{"formula": "ordered CdSnAs₀.₅P₁.₅", "sg": "C2, No. 5", "case": "point defect O_As", "xc": "DFT-HSE06", "remark": "further charges may be stable", "transition level above valence band (+1/-1) [eV]": 0.87, "transition level below conduction band (+1/-1) [eV]": 0.10}
{"formula": "ordered BeTe₀.₅S₀.₅", "sg": "I4̄2d, No. 122", "case": "point defect Al_Be", "xc": "r2SCAN with HSE06 band edges", "transition level above valence band (+1/0) [eV]": 2.85, "transition level below conduction band (+1/0) [eV]": 0.14, "transition level above valence band (0/-1) [eV]": 2.91, "transition level below conduction band (0/-1) [eV]": 0.08}
{"formula": "amorphous silicon-oxygen (33.3 at.% Si and 66.7 at.% O)", "case": "point defect C_O, averaged over sites", "xc": "DFT-HSE06", "remark": "this method failed its lab check; a learned potential made the glass; HSE06 spreads holes too much in silica", "transition level above valence band (+2/+1) [eV]": 1.22, "transition level below conduction band (+2/+1) [eV]": 6.28, "transition level above valence band (+1/0) [eV]": 2.50, "transition level below conduction band (+1/0) [eV]": 4.99, "transition level above valence band (0/-1) [eV]": 5.18, "transition level below conduction band (0/-1) [eV]": 2.31}
{"formula": "2H-tungsten(IV) selenide", "sg": "P6₃/mmc, No. 194", "case": "point defect H_Se", "xc": "r2SCAN+rVV10 with HSE06 band edges", "transition level above valence band (+1/0) [eV]": 0.44, "transition level below conduction band (+1/0) [eV]": 1.06, "transition level above valence band (0/-1) [eV]": 1.01, "transition level below conduction band (0/-1) [eV]": 0.49}
{"formula": "ordered BeSn₀.₅Ge₀.₅P₂", "sg": "I4̄, No. 82", "case": "point defect Va_Sn", "xc": "r2SCAN with HSE06 band edges", "transition level above valence band (+1/0) [eV]": 0.49, "transition level below conduction band (+1/0) [eV]": 1.14}
{"formula": "strontium yttrium tantalate (Sr₂YTaO₆)", "sg": "P2₁/c, No. 14", "case": "point defect N_O, Wyck. 4e, frac. coords [0.35, 0.23, 0.04]", "xc": "DD-RSH-CAM", "remark": "further charges may be stable", "transition level above valence band (+3/+2) [eV]": 2.11, "transition level below conduction band (+3/+2) [eV]": 4.78, "transition level above valence band (+2/0) [eV]": 2.91, "transition level below conduction band (+2/0) [eV]": 3.98, "transition level above valence band (0/-1) [eV]": 3.27, "transition level below conduction band (0/-1) [eV]": 3.63}
{"formula": "ZnLa₂BaS₅", "sg": "I4/mcm, No. 140", "case": "point defect Li_Zn", "xc": "r2SCAN with HSE06 band edges", "transition level above valence band (+1/0) [eV]": 0.20, "transition level below conduction band (+1/0) [eV]": 2.13, "transition level above valence band (0/-1) [eV]": 0.20, "transition level below conduction band (0/-1) [eV]": 2.13}
{"formula": "Li8N2Se", "sg": "I41md", "case": "Se on N's site", "xc": "DD-RSH-CAM", "transition level above valence band (+1/0) [eV]": 3.72, "transition level below conduction band (+1/0) [eV]": 0.01}
{"formula": "amorphous La2Hf2O7", "case": "Si on Hf's site, mean over sites", "xc": "DFT-HSE06", "remark": "this method failed its lab check; a learned potential made the glass; the carrier often lies away from the defect", "transition level above valence band (+1/0) [eV]": 0.74, "transition level below conduction band (+1/0) [eV]": 4.59, "transition level above valence band (0/-1) [eV]": 4.64, "transition level below conduction band (0/-1) [eV]": 0.69, "transition level above valence band (-1/-2) [eV]": 4.36, "transition level below conduction band (-1/-2) [eV]": 0.97}
{"formula": "amorphous germanium-oxygen (33.3 at.% Ge and 66.7 at.% O)", "case": "point defect Ni_Ge, averaged over sites", "xc": "DFT-r2SCAN", "remark": "the same calculation in HSE06 failed its lab check; a learned potential made the glass", "transition level above valence band (+1/0) [eV]": 0.16, "transition level above valence band (0/-1) [eV]": 1.61, "transition level above valence band (-1/-2) [eV]": 3.83, "transition level above valence band (+1/-1) [eV]": 0.88}
{"formula": "HP2-silicon(IV) sulfide", "case": "point defect Si_S, Wyck. 4e, frac. coords [0.41, 0.14, 0.58]", "xc": "DFT-HSE06", "transition level above valence band (+2/+1) [eV]": 0.97, "transition level below conduction band (+2/+1) [eV]": 2.89, "transition level above valence band (+1/0) [eV]": 1.22, "transition level below conduction band (+1/0) [eV]": 2.64, "transition level above valence band (0/-1) [eV]": 2.87, "transition level below conduction band (0/-1) [eV]": 0.99}
{"formula": "bixbyite diindium trioxide", "case": "point defect Crᵢ", "xc": "DD-RSH-CAM", "transition level above valence band (+6/+3) [eV]": 0.07, "transition level below conduction band (+6/+3) [eV]": 3.63}